[r²SCAN+rVV10] PbYb2Se4 (Pnma): size of the spin moment per ytterbium atom with spin-orbit interaction included = 0.57 μ_B
[r²SCAN+rVV10] Rb3MgPa3S8 (R-3m, no. 166): size of the spin moment per protactinium atom with spin-orbit interaction included = 0.94 μ_B, net μ_spin (SOC) = 3.80 μB per formula unit
[r²SCAN+U+rVV10] Pb3VCl8 (C222, no. 21): size of the spin moment per vanadium atom with spin-orbit interaction included = 2.51 μ_B, net μ_spin (SOC) = 2.99 μB per formula unit
[r²SCAN+rVV10] Pb2PaBr8 (C2/m): size of the spin moment per protactinium atom with spin-orbit interaction included = 0.89 μ_B, net μ_spin (SOC) = 0.93 μB per formula unit
[r2SCAN] SnWO4 (Cmmm, no. 65): size of the spin moment per tungsten atom with spin-orbit interaction included = 0.26 μ_B
[r2SCAN] PuFe2AsN (Cmcm, no. 63): size of the spin moment per plutonium atom with spin-orbit interaction included = 4.15 μ_B, size of the spin moment per iron atom with spin-orbit interaction included = 2.65 μ_B, size of the spin moment per nitrogen atom with spin-orbit interaction included = 0.23 μ_B, net μ_spin (SOC) = 1.22 μB per formula unit
[r²SCAN+U] double perovskite Sr2CuOsO6: size of the spin moment per copper atom with spin-orbit interaction included = 0.64 μ_B, size of the spin moment per osmium atom with spin-orbit interaction included = 0.79 μ_B, net μ_spin (SOC) = 0.91 μB per formula unit
[r2SCAN] Hf2NbRh (P4/mmm, no. 123): size of the spin moment per niobium atom with spin-orbit interaction included = 0.19 μ_B
[r2SCAN] FePdAu (I4mm, no. 107): size of the spin moment per iron atom with spin-orbit interaction included = 3.31 μ_B, size of the spin moment per palladium atom with spin-orbit interaction included = 0.29 μ_B, net μ_spin (SOC) = 3.54 μB per formula unit
[r²SCAN+U+rVV10] Li5CrI8 (Cmmm): size of the spin moment per chromium atom with spin-orbit interaction included = 3.23 μ_B, net μ_spin (SOC) = 3.02 μB per formula unit
[r²SCAN+U+rVV10] Tl3InV2Cl9 (C2/m, no. 12): size of the spin moment per vanadium atom with spin-orbit interaction included = 2.10 μ_B
[r²SCAN+rVV10] Sr2USe4 (Pbam): size of the spin moment per uranium atom with spin-orbit interaction included = 1.88 μ_B
[r²SCAN+rVV10] Fr2LiGdCl6 (Fm-3m): size of the spin moment per gadolinium atom with spin-orbit interaction included = 6.91 μ_B, net μ_spin (SOC) = 6.97 μB per formula unit
[r²SCAN+U] Pu2BrCl3 (C2/m, no. 12): size of the spin moment per plutonium atom with spin-orbit interaction included = 5.32 μ_B, net μ_spin (SOC) = 11.73 μB per formula unit
[r2SCAN] PbCr4S8 (C2/m, no. 12): size of the spin moment per chromium atom with spin-orbit interaction included = 2.58 μ_B, size of the spin moment per sulfur atom with spin-orbit interaction included = 0.16 μ_B, net μ_spin (SOC) = 10.00 μB per formula unit
[r2SCAN] NpN2 (Fm-3m, no. 225): size of the spin moment per neptunium atom with spin-orbit interaction included = 1.08 μ_B, size of the spin moment per nitrogen atom with spin-orbit interaction included = 0.20 μ_B, net μ_spin (SOC) = 0.85 μB per formula unit
[r²SCAN+rVV10] Pu3SeBr7 (P3m1): size of the spin moment per plutonium atom with spin-orbit interaction included = 4.62 μ_B, net μ_spin (SOC) = 14.57 μB per formula unit
[r2SCAN] Li3Ca2OsO6 (C2/m, no. 12): size of the spin moment per osmium atom with spin-orbit interaction included = 1.37 μ_B
[r2SCAN] RaLaZnAmO5 (Fmmm, no. 69): size of the spin moment per americium atom with spin-orbit interaction included = 5.19 μ_B, net μ_spin (SOC) = 5.83 μB per formula unit
[r²SCAN+U] Rb2PuF5 (Pnma, no. 62): size of the spin moment per plutonium atom with spin-orbit interaction included = 4.24 μ_B
[r2SCAN] SrNiPu2N4 (Cmcm, no. 63): size of the spin moment per nickel atom with spin-orbit interaction included = 0.93 μ_B, size of the spin moment per plutonium atom with spin-orbit interaction included = 3.25 μ_B, size of the spin moment per nitrogen atom with spin-orbit interaction included = 0.25 μ_B, net μ_spin (SOC) = 5.70 μB per formula unit
[r²SCAN+U] RaSr3Mn4O12 (P-6m2, no. 187): size of the spin moment per manganese atom with spin-orbit interaction included = 2.54 μ_B
[r2SCAN] NiPd2Au (R-3m, no. 166): size of the spin moment per nickel atom with spin-orbit interaction included = 1.16 μ_B, size of the spin moment per palladium atom with spin-orbit interaction included = 0.21 μ_B, net μ_spin (SOC) = 1.49 μB per formula unit
[r2SCAN] YSc2IrO8 (Cmmm, no. 65): size of the spin moment per iridium atom with spin-orbit interaction included = 0.67 μ_B